Computed values

We ran HSE06 hybrid DFT on a B substitutional on Hf in HfO glass (atomic ratio Hf:O = 33.3:66.7) (mean value for the sites sampled) (remark: this method missed its lab check; a learned potential made the glass; only 1 of 6 sites gave a value) and found that its vertical level position in the gap measured from EV, charge change -1 to 0 is 0.04 eV and its vertical CTL (-1 → 0) depth from the CBM is 5.60 eV. When an I substitutional on N in Si3N4 glass (mean value for the sites sampled) is calculated with HSE06 hybrid DFT (remark: this method missed its lab check in oxides; a learned potential made the glass; only 2 of 6 sites gave a value), the vertical level position in the gap measured from EV, charge change +1 to +2 is 0.13 eV, the vertical CTL (+1 → +2) depth from the CBM is 4.02 eV, the vertical level position in the gap measured from EV, charge change +1 to 0 is 2.66 eV and the vertical CTL (+1 → 0) depth from the CBM is 1.48 eV. When a Lu substitutional on Zr in ZrO glass (atomic ratio Zr:O = 33.3:66.7) (mean value for the sites sampled) is calculated with HSE06 hybrid DFT (remark: this method missed its lab check; a learned potential made the glass), the vertical level position in the gap measured from EV, charge change 0 to -1 is 2.60 eV and the vertical CTL (0 → -1) depth from the CBM is 2.61 eV.